Task: estimate the r²SCAN+SOC result for Mg4Zn2In (space group R-3m) (on the lattice of Mg4Au2In).
Answer: density of electronic states g(E) within roughly 0.2 eV on either side of the Fermi level 0.352 states/eV per atom

Q: What does DFT-PBEsol give for LaPtGaO₆ (space group No. 149)?
A: The density of electronic states g(E) within roughly 0.2 eV on either side of the Fermi level is 0.861 states/eV per atom.

Task: estimate the HSE12s result for Sn₃Ge₂C (space group No. 119) (+1% uniaxial strain along [001]).
Answer: density of electronic states g(E) within roughly 0.2 eV on either side of the Fermi level 0.060 states/eV per atom, elastic strain energy 0.698 meV atom⁻¹ and uniaxial stress σ (positive in tension) 0.894 GPa

Task: estimate the vdW-DF2 result for Ba₂IrO₆ (space group No. 225).
Answer: density of electronic states g(E) within roughly 0.2 eV on either side of the Fermi level 0.636 states/eV per atom